First-principles data

crystal, symmetry, method, average volume per atom [Å3/atom]
strontium lanthanum aluminum oxide (SrLaAlO4), "I4mm, tetragonal", r2SCAN, 12.7
Y-Hf-Ti-Al compound YHf15Ti16Al16, "P-3m1, trigonal", r2SCAN, 18.3
lanthanum palladium platinum antimonide (La2Pd2Pt5Sb), "P4/mbm, tetragonal", r2SCAN, 19.2
Fe-Co-Pt compound Fe3Co4Pt, "P4/mmm, tetragonal", r2SCAN, 11.9